Cu2Mg7O9 (space group P-1), at 600 K
functional: r²SCAN
phonon thermal conductivity in the a direction inside one 100 nm grain: 5.4 W/(m·K)
b-axis κph within one 100 nm crystallite: 4.2 W/(m·K)
lattice thermal conductivity κL of an individual 100 nm crystallite along the c axis: 4.8 W/(m·K)

Bi2SiS5 (space group P2_1)
functional: r2SCAN+rVV10
E_f: -0.49 eV per atom